Computed values

Calculations on SnIn$_{2}$Pd$_{9}$ (space group P4/mmm) with r2SCAN meta-GGA yield a bare plasma frequency ω$_{pl}$ of 4.14 eV, a v$_{F}$,rms of 3.88 ×10⁵ m/s, a product of resistivity and mean free path of 13.2 ×10⁻¹⁶ Ω m², a lowest free-carrier plasma energy of 3.70 eV, a maximum Drude plasma frequency of 4.34 eV and a product of resistivity and electron mean free path along the most favourable axis of 12.7 ×10⁻¹⁶ Ω m². With r²SCAN+rVV10, we obtain for ULuCsS$_{5}$ (space group Cmcm) a formation energy of -1.8 eV/atom. Calculations on VNi$_{2}$S$_{3}$ (space group P2$_{1}$/m) with r²SCAN+rVV10 yield an elastic constant C$_{44}$ of 59.2 GPa, an elastic constant C$_{55}$ of 29.8 GPa, an elastic constant C$_{66}$ of 24.3 GPa, an elastic constant C$_{15}$ of 8.8 GPa, an elastic constant C$_{25}$ of 12.1 GPa and an elastic constant C$_{35}$ of 37.9 GPa. With r2SCAN meta-GGA, we obtain for TiNiIn (space group P-62m) a volume per atom of 16 Å³/atom. With r2SCAN meta-GGA, we obtain for a neutral magnesium vacancy in Y$_{3}$MgN (space group Pm$\bar{3}$m) (40 atoms/cell) an average outward relaxation of the first-neighbor shell around the defect of 0.036 Å and a maximum host-atom displacement Δr$_{max}$ of 0.036 Å. Calculations on TlHClBr (space group Cm) with HISS (remark: doubtful) yield a m$_{h}$* (harmonic average over directions) of 2.609 mₑ. Calculations on PbAgOBr (space group P4/nmm) with MACE-MPA-0 (machine-learned potential) (remark: doubtful: it includes the strain energy of another functional's geometry) yield a formation energy of -0.8 eV/atom. With HSE06 hybrid DFT, we obtain for Cd$_{3}$MgSeTe$_{3}$ (space group Amm2) a calculated largest gap near E$_{F}$ of 1.562 eV and a calculated gap between the highest occupied and lowest unoccupied levels of 1.562 eV.